| compound | symmetry | functional | result |
|---|---|---|---|
| Ag3Au3Cu | Imm2 | EAM (force field) | unit-cell volume 226.4 Å³; number of atoms in the cell 14 |
| Li18ZnNi3Mn4(CO3)8F18 | P3 | r2SCAN meta-GGA | unit cell volume (76 atoms) 673.4 Å³; volume per atom 8.860 Å³ |
| 6H-perovskite Ba3BiIr2O9 | - | r2SCAN meta-GGA | cell volume V 903.0 Å³; number of formula units Z 4 |
| Zr2TiSiO8 | Cmmm, No. 65 | rigid-ion Morse (force field) | volume of the conventional unit cell (24 atoms) 265.1 Å³ |